First-principles data

compound  symmetry  theory  remark  total spin moment per formula unit [μB]
Li2Mg3Ge2Se8  Pc, #7  r²SCAN  -  0.00
Mo2VSe2Te4  P3m1, #156  LDA  -  0.80
cesium terbium sulfide (CsTbS2)  P63/mmc, #194  PBEsol  other calculations of this phase find no net moment  6.0
Y4Ni2Zn3 intermetallic  P2/m, #10  r²SCAN  -  0.00
Ti3Cu2Al3 intermetallic  P3m1, #156  PBEsol  another spin order may be lower  1.04
YZn3Co2 intermetallic  Cmmm, #65  EV93  another spin order may be lower  2.05
yttrium rhodium tin silicide (YRh2SnSi)  P4/nmm, #129  r²SCAN  -  0.00
sodium vanadium fluoride (NaV2F7)  Imma, #74  r²SCAN+U+rVV10  -  4.0
titanium molybdenum ruthenium telluride (TiMoRuTe)  P4/nmm, #129  r²SCAN  -  0.00
Cd2SiTe4  P-42m  HSEsol  -  0.00
InSb3S6  R3m, #160  HSE06+D3  -  0.00
Mn3O2F4  P21/c  r²SCAN+U  -  13.00
PbTaSeS  P3m1, #156  r²SCAN  -  0.00
α-Fe2O3  R-3c, #167  vdW-DF3-opt2  in its own antiferromagnetic order  0.00
zinc nickel oxide (ZnNiO2)  P4/mmm, #123  r²SCAN+U  -  0.00
calcium hafnium vanadium antimonide (Ca2HfVSb4)  P2/m, #10  HSE06  another spin order may be lower  1.85